MgBi2F12 (space group P-1, triclinic), two-dimensional crystal, 2L | DFT-LDA | surface ionization energy 10.42 eV
Fr3Cu2AgSb2 (space group C2/m, monoclinic) | PET-MAD-S 1.6 (machine-learned potential) | bulk modulus K 21 GPa
NaCl-type SrO | RPBE | elastic stiffness c33 138 GPa | elastic stiffness c44 53.5 GPa | elastic stiffness c66 53.5 GPa; vs observed: C44 56 GPa (NaCl type, single crystal, 298 K)
2H-CuInO2 | HSE06 hybrid DFT | computed smallest direct band-gap energy Eg,dir 2.63 eV | computed Eg (with SOC) 1.67 eV
TaFe2Ru (space group F-43m, cubic) | r²SCAN + SOC | orbital contribution to the Ta magnetic moment with spins oriented along the a axis -0.015 Bohr magnetons | orbital contribution to the Ru magnetic moment with spins oriented along the a axis 0.019 Bohr magnetons
C2H8N6NiS2 (space group P21/c, monoclinic), at p = 2 GPa | r²SCAN+rVV10 (remark: doubtful: the result may have an error that comes from the set-up or the analysis) | electron effective mass m* 3.01 m_0
CaCd3ZnTe5 (space group R3m, rhombohedral) | r2SCAN meta-GGA | heat of formation -0.75 eV atom⁻¹
TaPtS5 (space group Cmcm, orthorhombic), holes | r²SCAN + SOC (remark: The undoped crystal's own electrons and holes change the coefficient by 10 μV/K or more up to 10²⁰ per cm³ at 300 K, up to 10²¹ at 600 K and up to 10²¹ at 900 K, and the second set's often at heavier doping and lower temperature too. Those values hang on the overlap, and on giving electrons and holes the same relaxation time. r2SCAN can close a real gap. HSE06 gives these bands no gap) | Seebeck coefficient at 600 K and a carrier concentration of 1e+21 cm⁻³ 12 μV K⁻¹
Pd6PtAu5 (space group Immm) | r2SCAN meta-GGA | heat of formation -0.07 eV atom⁻¹
SrAu4Sb (space group F-43m, cubic) | r2SCAN meta-GGA | wavelength at the reflectance minimum 560 nm | reflectivity at the dip 46 %
Rb2OsBr6 (space group I4/mmm) | r²SCAN+rVV10 | heat of formation -1.09 eV atom⁻¹
SnSb2 (space group P-3m1, trigonal) | r²SCAN+rVV10 | magnetic moment 0.00 Bohr magnetons per atom
beta-SbO2 | r2SCAN meta-GGA | mean net atomic charge of Sb from Bader analysis 2.59 e | mean net atomic charge of O from Bader analysis -1.29 e
RbRhF6 (space group R-3, rhombohedral) | r2SCAN meta-GGA | hole mass parallel to the c-axis 20 m_0
ordered Hf0.5Zr0.5O2 (space group Pc, monoclinic), pair made of Sr substituting for Hf and Sr substituting for Hf (SrHf–SrHf), ordered arrangement of the alloy atoms | HSE06 hybrid DFT (remark: Sr_Hf–Sr_Hf(-4) can rearrange into a lower defect) | complex binding energy (energy released on pairing) for Fermi energy at mid-gap -0.70 eV | complex binding energy (energy released on pairing) for Fermi energy at the conduction band edge -0.70 eV
La2Y2O (space group P4/mmm) | r²SCAN+rVV10 | heat of formation -1.26 eV atom⁻¹